Simulation summary

At the r²SCAN level, Nb2CP (space group P63/mmc) shows an electric field gradient V_zz at P of -1.50 ×10²¹ V/m² and a quadrupole asymmetry parameter for phosphorus of 0.00.
At the r2SCAN+rVV10 level, monoclinic RbAgZrTe2S (space group #11) shows an electric field gradient V_zz at Rb of 2.51 ×10²¹ V/m², a quadrupole asymmetry parameter for rubidium of 0.42, a magnitude of the Rb quadrupole coupling constant of 8.11 MHz, a highest Rb NQR frequency of 4.17 MHz, an electric field gradient V_zz at Ag of -1.03 ×10²¹ V/m² and a quadrupole asymmetry parameter for silver of 0.93.
At the r²SCAN level, orthorhombic Rb2SnO2S (space group #63) shows an electric field gradient V_zz at O of 5.90 ×10²¹ V/m², a quadrupole asymmetry parameter for oxygen of 0.95, a magnitude of the O quadrupole coupling constant of 3.65 MHz, a highest O NQR frequency of 0.975 MHz, an electric field gradient V_zz at S of 11.9 ×10²¹ V/m² and a quadrupole asymmetry parameter for sulfur of 0.16.
At the r²SCAN level, monoclinic Ca2Pd3Ga2 (space group #12) shows an electric field gradient V_zz at Ca of 2.07 ×10²¹ V/m², a quadrupole asymmetry parameter for calcium of 0.03, a magnitude of the Ca quadrupole coupling constant of 2.04 MHz, a highest Ca NQR frequency of 0.438 MHz, an electric field gradient V_zz at Ga of 5.60 ×10²¹ V/m² and a quadrupole asymmetry parameter for gallium of 0.29.
At the r2SCAN+rVV10 level, triclinic C13H14Cl2N2O2RuS (space group #2) shows an electric field gradient V_zz at Ru of 12.8 ×10²¹ V/m², a quadrupole asymmetry parameter for ruthenium of 0.87, a magnitude of the Ru quadrupole coupling constant of 142 MHz, a highest Ru NQR frequency of 38.4 MHz, an electric field gradient V_zz at S of -22.1 ×10²¹ V/m² and a quadrupole asymmetry parameter for sulfur of 0.57.
At the r2SCAN+U level, triclinic Fr2CuCr4O14·2H2O (space group #2) shows an electric field gradient V_zz at Fr of -12.3 ×10²¹ V/m², a quadrupole asymmetry parameter for francium of 0.76, an electric field gradient V_zz at Cu of -19.1 ×10²¹ V/m², a quadrupole asymmetry parameter for copper of 0.08, a magnitude of the Cu quadrupole coupling constant of 102 MHz and a highest Cu NQR frequency of 50.8 MHz.
According to r2SCAN+U+rVV10, orthorhombic Rb2CrBr4Cl2 (space group #67) has an electric field gradient V_zz at Cr of -2.93 ×10²¹ V/m², a quadrupole asymmetry parameter for chromium of 0.01, a magnitude of the Cr quadrupole coupling constant of 10.6 MHz, a highest Cr NQR frequency of 5.31 MHz, an electric field gradient V_zz at Cl of 11.4 ×10²¹ V/m² and a quadrupole asymmetry parameter for chlorine of 0.02.
At the r²SCAN level, Pd8Ga2Si (space group C2/m) shows an electric field gradient V_zz at Ga of 4.38 ×10²¹ V/m², a quadrupole asymmetry parameter for gallium of 0.04, a magnitude of the Ga quadrupole coupling constant of 18.1 MHz, a highest Ga NQR frequency of 9.05 MHz, an electric field gradient V_zz at Si of -1.22 ×10²¹ V/m² and a quadrupole asymmetry parameter for silicon of 0.63.
According to r²SCAN, orthorhombic Cs2HgPb (space group #63) has an electric field gradient V_zz at Cs of -2.73 ×10²¹ V/m², a quadrupole asymmetry parameter for cesium of 0.30, a magnitude of the Cs quadrupole coupling constant of 0.227 MHz, a highest Cs NQR frequency of 0.048 MHz, an electric field gradient V_zz at Pb of -26.1 ×10²¹ V/m² and a quadrupole asymmetry parameter for lead of 0.35.
According to r2SCAN+rVV10, orthorhombic Nb4PTe4 (space group #55) has an electric field gradient V_zz at P of 7.19 ×10²¹ V/m² and a quadrupole asymmetry parameter for phosphorus of 0.04.
According to r²SCAN, Sillén-type BaBiO2Br (space group #63) has an electric field gradient V_zz at Br of -0.54 ×10²¹ V/m², a quadrupole asymmetry parameter for bromine of 0.24, a magnitude of the Br quadrupole coupling constant of 4.04 MHz and a highest Br NQR frequency of 2.04 MHz.
At the r²SCAN level, monoclinic SrPtF5 (space group #15) shows an electric field gradient V_zz at Sr of 3.42 ×10²¹ V/m², a quadrupole asymmetry parameter for strontium of 0.92, a magnitude of the Sr quadrupole coupling constant of 25.2 MHz and a highest Sr NQR frequency of 3.90 MHz.
At the r²SCAN level, triclinic Ba10LaBi9O30 (space group #2) shows an electric field gradient V_zz at La of -3.64 ×10²¹ V/m², a quadrupole asymmetry parameter for lanthanum of 0.68, a magnitude of the La quadrupole coupling constant of 18.2 MHz and a highest La NQR frequency of 3.70 MHz.
At the r²SCAN level, orthorhombic Mn4ZnGa3 (space group #47) shows an electric field gradient V_zz at Zn of -2.79 ×10²¹ V/m², a quadrupole asymmetry parameter for zinc of 0.13, a magnitude of the Zn quadrupole coupling constant of 8.24 MHz and a highest Zn NQR frequency of 2.46 MHz.
According to r²SCAN, rhombohedral Li3Ho3ZrS8 (space group #166) has an electric field gradient V_zz at Li of 0.018 ×10²¹ V/m², a quadrupole asymmetry parameter for lithium of 0.05, a magnitude of the Li quadrupole coupling constant of 0.018 MHz and a highest Li NQR frequency of 0.009 MHz.
According to r²SCAN, Ruddlesden–Popper Sr3Ti2O7 has an electric field gradient V_zz at Ti of -0.62 ×10²¹ V/m², a quadrupole asymmetry parameter for titanium of 0.00, a magnitude of the Ti quadrupole coupling constant of 3.69 MHz and a highest Ti NQR frequency of 0.791 MHz.
According to r2SCAN+rVV10, tetragonal SrLa2AlN (space group #123) has an electric field gradient V_zz at Sr of -11.8 ×10²¹ V/m², a quadrupole asymmetry parameter for strontium of 0.00, a magnitude of the Sr quadrupole coupling constant of 86.9 MHz, a highest Sr NQR frequency of 14.5 MHz, an electric field gradient V_zz at La of -28.3 ×10²¹ V/m² and a quadrupole asymmetry parameter for lanthanum of 0.11.
At the r²SCAN level, CuAu14In (space group Amm2) shows an electric field gradient V_zz at Cu of 1.90 ×10²¹ V/m², a quadrupole asymmetry parameter for copper of 0.21, a magnitude of the Cu quadrupole coupling constant of 10.1 MHz and a highest Cu NQR frequency of 5.09 MHz.
At the r²SCAN level, tetragonal Sr2Pt3GaSi4 (space group #115) shows an electric field gradient V_zz at Sr of 2.77 ×10²¹ V/m², a quadrupole asymmetry parameter for strontium of 0.80, a magnitude of the Sr quadrupole coupling constant of 20.4 MHz, a highest Sr NQR frequency of 3.22 MHz, an electric field gradient V_zz at Ga of -6.72 ×10²¹ V/m² and a quadrupole asymmetry parameter for gallium of 0.00.
At the r²SCAN level, TiCu2Ga3 (space group Cmmm) shows an electric field gradient V_zz at Ti of -0.45 ×10²¹ V/m², a quadrupole asymmetry parameter for titanium of 0.38, a magnitude of the Ti quadrupole coupling constant of 2.68 MHz, a highest Ti NQR frequency of 0.566 MHz, an electric field gradient V_zz at Cu of 1.73 ×10²¹ V/m² and a quadrupole asymmetry parameter for copper of 0.10.
According to r²SCAN, monoclinic Rb2CaCeO4 (space group #10) has an electric field gradient V_zz at Ca of 3.34 ×10²¹ V/m², a quadrupole asymmetry parameter for calcium of 0.28, a magnitude of the Ca quadrupole coupling constant of 3.29 MHz, a highest Ca NQR frequency of 0.700 MHz, an electric field gradient V_zz at Ce of 22.4 ×10²¹ V/m² and a quadrupole asymmetry parameter for cerium of 0.25.
According to r2SCAN+rVV10, rhombohedral ordered HgSe0.8S0.2 (space group #160) has an electric field gradient V_zz at S of -1.80 ×10²¹ V/m², a quadrupole asymmetry parameter for sulfur of 0.00, a magnitude of the S quadrupole coupling constant of 3.01 MHz and a highest S NQR frequency of 1.51 MHz.
At the r²SCAN level, tetragonal NiAg2Zn5 (space group #139) shows an electric field gradient V_zz at Ni of 0.47 ×10²¹ V/m², a quadrupole asymmetry parameter for nickel of 0.00, a magnitude of the Ni quadrupole coupling constant of 1.83 MHz, a highest Ni NQR frequency of 0.913 MHz, an electric field gradient V_zz at Ag of 3.34 ×10²¹ V/m² and a quadrupole asymmetry parameter for silver of 0.00.
At the r²SCAN level, BaSeF6 (space group R-3m) shows an electric field gradient V_zz at F of 11.6 ×10²¹ V/m² and a quadrupole asymmetry parameter for fluorine of 0.35.
At the r2SCAN+rVV10 level, Sn2GeSe3 (space group Immm) shows an electric field gradient V_zz at Sn of -1.27 ×10²¹ V/m², an electric field gradient V_zz at Ge of 2.62 ×10²¹ V/m², a quadrupole asymmetry parameter for germanium of 0.04, a magnitude of the Ge quadrupole coupling constant of 12.4 MHz and a highest Ge NQR frequency of 2.07 MHz.
At the r²SCAN level, orthorhombic CoGaGe (space group #62) shows an electric field gradient V_zz at Co of -2.81 ×10²¹ V/m², a quadrupole asymmetry parameter for cobalt of 0.52, a magnitude of the Co quadrupole coupling constant of 28.5 MHz, a highest Co NQR frequency of 5.95 MHz, an electric field gradient V_zz at Ga of -8.96 ×10²¹ V/m² and a quadrupole asymmetry parameter for gallium of 0.79.
At the r²SCAN level, tetragonal BaLa2Ag3 (space group #123) shows an electric field gradient V_zz at Ba of -5.99 ×10²¹ V/m², a quadrupole asymmetry parameter for barium of 0.00, a magnitude of the Ba quadrupole coupling constant of 34.2 MHz, a highest Ba NQR frequency of 17.1 MHz, an electric field gradient V_zz at La of 3.78 ×10²¹ V/m² and a quadrupole asymmetry parameter for lanthanum of 0.00.
At the r2SCAN+rVV10 level, BaSrPtGa (space group R3m) shows an electric field gradient V_zz at Ba of -6.71 ×10²¹ V/m², a quadrupole asymmetry parameter for barium of 0.00, a magnitude of the Ba quadrupole coupling constant of 38.3 MHz, a highest Ba NQR frequency of 19.1 MHz, an electric field gradient V_zz at Sr of -0.42 ×10²¹ V/m² and a quadrupole asymmetry parameter for strontium of 0.00.
At the r2SCAN+rVV10 level, Cd4PoSe3 (space group Pmm2) shows an electric field gradient V_zz at Po of -17.3 ×10²¹ V/m² and a quadrupole asymmetry parameter for polonium of 0.74.
According to r2SCAN+rVV10, rhombohedral ordered Rb0.375K0.5Li0.125I (space group #166) has an electric field gradient V_zz at Rb of 1.11 ×10²¹ V/m², a quadrupole asymmetry parameter for rubidium of 0.77, a magnitude of the Rb quadrupole coupling constant of 3.57 MHz, a highest Rb NQR frequency of 1.96 MHz, an electric field gradient V_zz at Li of -0.007 ×10²¹ V/m² and a quadrupole asymmetry parameter for lithium of 0.03.
According to r²SCAN, monoclinic Na2NbO2(AsO4) (space group #15) has an electric field gradient V_zz at Nb of 13.1 ×10²¹ V/m², a quadrupole asymmetry parameter for niobium of 0.64, a magnitude of the Nb quadrupole coupling constant of 102 MHz, a highest Nb NQR frequency of 16.4 MHz, an electric field gradient V_zz at As of -7.04 ×10²¹ V/m² and a quadrupole asymmetry parameter for arsenic of 0.48.
At the r²SCAN level, tetragonal Pt2AsO6 (space group #136) shows an electric field gradient V_zz at As of -1.95 ×10²¹ V/m², a quadrupole asymmetry parameter for arsenic of 0.02, a magnitude of the As quadrupole coupling constant of 14.7 MHz and a highest As NQR frequency of 7.35 MHz.